Calculated properties

GeW2O8 (P2/c) (temperature: 300, mass of: Ge, mass: 118.7) was studied in Boltzmann equation in the hybrid HSE06, with Ge's mass set to 118.7, where its share of the lattice thermal conductivity that is tunnelling between modes at 300 K by the Boltzmann equation in HSE06, with one element's mass changed equals 5.15 %, its share of the heat-carrying phonons' scattering that is by four-phonon collisions at 300 K by the Boltzmann equation in HSE06, with one element's mass changed equals 3.2 %, its free path beyond which half of the heat is carried at 300 K by the Boltzmann equation in HSE06, with one element's mass changed equals 66.9 nm, its lattice thermal conductivity along a at 300 K by the Boltzmann equation in HSE06, with one element's mass changed equals 8.46 W/(m K), its lattice thermal conductivity along b at 300 K by the Boltzmann equation in HSE06, with one element's mass changed equals 6.97 W/(m K) and its lattice thermal conductivity along c at 300 K by the Boltzmann equation in HSE06, with one element's mass changed equals 9.32 W/(m K).